Computed values

- ordered GeTe0.5Se0.5 [Pm, no. 6], F at the Se position (FSe): r²SCAN+rVV10 with HSE06 band edges transition level above valence band (0/-1) 0.00 eV, transition level below conduction band (0/-1) 0.20 eV